Q: What does r2SCAN+rVV10 give for AgYTe2 (P3m1)?
A: The volume of the conventional unit cell is 125.3 Å³ and the number of formula units Z is 1.

Q: What does r2SCAN+D3(BJ)-ATM give for Ru3WO8 (Immm)?
A: The volume of the conventional unit cell is 256.5 Å³ and the number of atoms in the cell is 24.

Q: What does r2SCAN+rVV10 give for RuNb2O7 (P1)?
A: The volume of the conventional unit cell is 230.2 Å³ and the number of formula units Z is 2.

Q: What does DFT (r2SCAN) give for TaPd2 (C2/m)?
A: The volume of the conventional unit cell (18 atoms) is 280.3 Å³ and the volume per atom is 15.57 Å³.

Task: estimate the DFT (r2SCAN) result for Mg6Zn6In (Immm).
Answer: volume of the conventional unit cell 482.0 Å³ and number of atoms in the cell 26

Task: estimate the PET-OMat-S (machine-learned potential) result for LiUFe4As4 (Cmmm).
Answer: volume of the conventional unit cell (20 atoms) 309.4 Å³

Q: What does r2SCAN+rVV10 give for Y6CoBi2 (Imm2)?
A: The volume of the conventional unit cell (36 atoms) is 1001 Å³ and the volume per atom is 27.80 Å³.

Task: estimate the DFT (r2SCAN) result for Bi4O7 (P-1).
Answer: volume of the conventional unit cell 344.1 Å³, number of atoms in the cell 22 and volume per atom 15.64 Å³

Q: What does DFT (r2SCAN) give for NbNF (Imma)?
A: The volume of the conventional unit cell is 166.2 Å³ and the number of atoms in the cell is 12.

Q: What does r2SCANh give for Cu14MgHg6In13BS35 (P1)?
A: The volume of the conventional unit cell (Z = 1) is 1517 Å³.

Task: estimate the DFT (r2SCAN) result for Al8C2S3O5 (P1).
Answer: volume of the conventional unit cell 260.5 Å³ and number of formula units Z 1

Task: estimate the DFT (LDA) result for L12 Fe3Al (Pm-3m).
Answer: volume of the conventional unit cell (Z = 1) 44.54 Å³

Task: estimate the DFT-PBE result for PbGe (P3m1).
Answer: volume of the conventional unit cell 265.6 Å³ and number of formula units Z 4

Q: What does DFT-PBEsol give for Cd2Cu (I4/mmm)?
A: The volume of the conventional unit cell is 102.0 Å³ and the number of formula units Z is 2.

Q: What does DFT (r2SCAN) give for Hf2TiO6 (Pbca)?
A: The volume of the conventional unit cell (Z = 8) is 784.8 Å³ and the volume per atom is 10.90 Å³.

Task: estimate the DFT-PBEsol result for Hf3Ir4Si4 (Immm).
Answer: volume of the conventional unit cell 338.4 Å³ and number of formula units Z 2